Simulation summary

1. SrScAs [P4/nmm]: DFT (PBEsol) conventional cell volume (Z = 2) 167.2 Å³
2. V5Sn [Cmmm]: DFT (PBEsol) conventional cell volume 169.6 Å³, number of formula units Z 2